Crystal  Symmetry  Functional  Result
BaCa3ZnAg  Imm2  PBEsol  unit cell volume (24 atoms) 758.6 Å³; volume per atom 31.61 Å³
Rb2SnBr4Cl2  I4/mmm  LDA  unit cell volume (Z = 2) 523.0 Å³; volume per atom 29.06 Å³
SbTe4  P4/mcc  PBE  unit cell volume (10 atoms) 336.2 Å³
ordered Co2FeSi0.25Ge0.75  Pm-3m  r2SCAN  unit cell volume (16 atoms) 184.0 Å³